formula  space group  functional  result
In2CrTiF8  P-1  r2SCAN+U+rVV10  elastic tensor component C24 6.0 GPa; elastic tensor component C25 -0.5 GPa; elastic tensor component C26 0.4 GPa; elastic tensor component C34 -10.8 GPa; elastic tensor component C35 2.3 GPa; elastic tensor component C36 1.2 GPa
Cu2F5  C2/c  r²SCAN  elastic tensor component C11 130 GPa; elastic tensor component C12 41.4 GPa; elastic tensor component C13 43.4 GPa; elastic tensor component C22 110 GPa; elastic tensor component C23 58.5 GPa; elastic tensor component C33 132 GPa
YRhPdSn  F4̄3m  r²SCAN  elastic tensor component C11 163 GPa; elastic tensor component C12 116 GPa; elastic tensor component C44 39.8 GPa
LaYZn₂Ga₂  P3̄m1  r²SCAN  elastic tensor component C11 164 GPa; elastic tensor component C12 34.2 GPa; elastic tensor component C13 45.9 GPa; elastic tensor component C33 96.2 GPa; elastic tensor component C44 57.4 GPa; elastic tensor component C14 4.1 GPa
Hf₄Zn₃Ga  Pmm2  r²SCAN  elastic tensor component C11 182 GPa; elastic tensor component C12 98.6 GPa; elastic tensor component C13 95.4 GPa; elastic tensor component C22 218 GPa; elastic tensor component C23 69.2 GPa; elastic tensor component C33 204 GPa
Y₂Ni₂Ir₅  R3̄m  r²SCAN  elastic tensor component C11 348 GPa; elastic tensor component C12 183 GPa; elastic tensor component C13 140 GPa; elastic tensor component C33 364 GPa; elastic tensor component C44 75.6 GPa; elastic tensor component C14 15.6 GPa
DyPtGa  Pnma  r²SCAN  elastic tensor component C44 58.5 GPa; elastic tensor component C55 16.0 GPa; elastic tensor component C66 28.8 GPa
Sc6Si2SbSe3  C2/m  r²SCAN  elastic tensor component C11 164 GPa; elastic tensor component C12 34.8 GPa; elastic tensor component C13 34.8 GPa; elastic tensor component C22 140 GPa; elastic tensor component C23 59.6 GPa; elastic tensor component C33 141 GPa
C₃BiH₉  P1̄  r2SCAN+rVV10  elastic tensor component C11 18.5 GPa; elastic tensor component C12 3.2 GPa; elastic tensor component C13 4.5 GPa; elastic tensor component C22 12.8 GPa; elastic tensor component C23 8.7 GPa; elastic tensor component C33 10.5 GPa
CuMoO₄-III  P1̄  r²SCAN  elastic tensor component C24 -15.3 GPa; elastic tensor component C25 -19.7 GPa; elastic tensor component C26 -57.0 GPa; elastic tensor component C34 -26.1 GPa; elastic tensor component C35 -53.5 GPa; elastic tensor component C36 -8.3 GPa
SrO₃  Aea2  r²SCAN  elastic tensor component C44 16.9 GPa; elastic tensor component C55 26.1 GPa; elastic tensor component C66 32.6 GPa
Au₆Zn₈Sn  R3̄  r²SCAN  elastic tensor component C15 -6.2 GPa
Pd₅Pt₄Al₄  I4/m  r²SCAN  elastic tensor component C16 4.3 GPa
K2SnBr4  P21212  r2SCAN+rVV10  elastic tensor component C44 7.5 GPa; elastic tensor component C55 11.9 GPa; elastic tensor component C66 8.3 GPa
RhBi₄  P4/nbm  r2SCAN+rVV10  elastic tensor component C11 131 GPa; elastic tensor component C12 50.6 GPa; elastic tensor component C13 51.2 GPa; elastic tensor component C33 74.1 GPa; elastic tensor component C44 6.4 GPa; elastic tensor component C66 34.1 GPa
La₃Au₇Ge₄  C2/m  r²SCAN  elastic tensor component C11 148 GPa; elastic tensor component C12 74.2 GPa; elastic tensor component C13 73.9 GPa; elastic tensor component C22 164 GPa; elastic tensor component C23 78.7 GPa; elastic tensor component C33 159 GPa
CaZn2(PO4)2  P-1  r²SCAN  elastic tensor component C24 0.9 GPa; elastic tensor component C25 -5.6 GPa; elastic tensor component C26 -9.5 GPa; elastic tensor component C34 -1.7 GPa; elastic tensor component C35 0.5 GPa; elastic tensor component C36 -10.2 GPa
Y₆PdSb₂  P6̄2m  r2SCAN+rVV10  elastic tensor component C11 115 GPa; elastic tensor component C12 45.3 GPa; elastic tensor component C13 46.1 GPa; elastic tensor component C33 98.8 GPa; elastic tensor component C44 46.9 GPa
beta-Pb₃V₂O₈  -  r²SCAN  elastic tensor component C46 -1.9 GPa
Ba₄SrAu₄  C2/m  r²SCAN  elastic tensor component C44 9.4 GPa; elastic tensor component C55 11.7 GPa; elastic tensor component C66 14.5 GPa; elastic tensor component C15 0.1 GPa; elastic tensor component C25 -3.1 GPa; elastic tensor component C35 6.4 GPa
C₇H₁₀N₂O₂  P1̄  r2SCAN+rVV10  elastic tensor component C24 3.4 GPa; elastic tensor component C25 2.7 GPa; elastic tensor component C26 1.4 GPa; elastic tensor component C34 9.2 GPa; elastic tensor component C35 4.4 GPa; elastic tensor component C36 3.7 GPa
Sc2HfZr6  C2/m  r²SCAN  elastic tensor component C44 36.8 GPa; elastic tensor component C55 38.5 GPa; elastic tensor component C66 43.3 GPa; elastic tensor component C15 -8.3 GPa; elastic tensor component C25 5.6 GPa; elastic tensor component C35 0.8 GPa
ScInS₃  P2₁/m  r2SCAN+rVV10  elastic tensor component C11 69.1 GPa; elastic tensor component C12 19.9 GPa; elastic tensor component C13 19.2 GPa; elastic tensor component C22 92.4 GPa; elastic tensor component C23 17.1 GPa; elastic tensor component C33 45.7 GPa
Sn₄AsTeSe₂  P2/m  r2SCAN+rVV10  elastic tensor component C46 18.1 GPa
MgTi₂Si₄O₁₂  P1  r2SCAN+U  elastic tensor component C44 48.1 GPa; elastic tensor component C55 66.7 GPa; elastic tensor component C66 60.6 GPa; elastic tensor component C14 4.9 GPa; elastic tensor component C15 -15.9 GPa; elastic tensor component C16 -7.0 GPa
Mn₂Co₂NiPtGa₂  P4̄m2  r²SCAN  elastic tensor component C11 319 GPa; elastic tensor component C12 66.2 GPa; elastic tensor component C13 149 GPa; elastic tensor component C33 241 GPa; elastic tensor component C44 128 GPa; elastic tensor component C66 45.8 GPa
Co3Te4  C2/m  r²SCAN  elastic tensor component C11 104 GPa; elastic tensor component C12 32.2 GPa; elastic tensor component C13 35.8 GPa; elastic tensor component C22 152 GPa; elastic tensor component C23 51.3 GPa; elastic tensor component C33 124 GPa
LaIn(AsO4)2  I-4  r²SCAN  elastic tensor component C11 230 GPa; elastic tensor component C12 140 GPa; elastic tensor component C13 105 GPa; elastic tensor component C33 173 GPa; elastic tensor component C44 25.1 GPa; elastic tensor component C66 70.2 GPa
GdCo₉Si₂  I4₁/amd  r²SCAN  elastic tensor component C11 304 GPa; elastic tensor component C12 127 GPa; elastic tensor component C13 109 GPa; elastic tensor component C33 186 GPa; elastic tensor component C44 51.6 GPa; elastic tensor component C66 70.2 GPa
YNi₂RhB  P4/mmm  r²SCAN  elastic tensor component C11 262 GPa; elastic tensor component C12 126 GPa; elastic tensor component C13 105 GPa; elastic tensor component C33 328 GPa; elastic tensor component C44 13.5 GPa; elastic tensor component C66 26.1 GPa
MgSi₁₆O₃₂  P2/m  r²SCAN  elastic tensor component C44 35.6 GPa; elastic tensor component C55 41.6 GPa; elastic tensor component C66 34.9 GPa; elastic tensor component C15 -2.1 GPa; elastic tensor component C25 2.0 GPa; elastic tensor component C35 -3.7 GPa
Dy₂Co(SO₄)₂(TeO₃)₂  P1̄  r2SCAN+U  elastic tensor component C11 108 GPa; elastic tensor component C12 24.0 GPa; elastic tensor component C13 40.0 GPa; elastic tensor component C22 108 GPa; elastic tensor component C23 38.0 GPa; elastic tensor component C33 81.4 GPa